Calculated properties

compound, symmetry, method, remark, result
Mo2SiO5, "P-62m, no. 189", r²SCAN, -, magnetic moment 0.00 μB/formula unit
Lu2Ni7, R-3m, GGA-PBE, -, total magnetic moment 1.40 μB per formula unit
K2TiO3, Cmcm, r2SCAN+rVV10, -, magnetic moment 0.00 μB per formula unit
Sn3Ir8Ti13O4, "R-3m, no. 166", r²SCAN, -, total spin moment per formula unit 0.00 μB
GaGeO6P, "P1, no. 1", r2SCAN+rVV10, -, magnetic moment per formula unit 0.00 μB
KOCN, Ima2, r²SCAN, -, total magnetic moment 0.00 μB per formula unit
AlLaLi2, "Fm-3m, no. 225", r²SCAN, -, total spin moment 0.00 μB per formula unit
YbTaO4, P2/c, r²SCAN, the magnetic order is undecided, total spin moment 1.00 μB/formula unit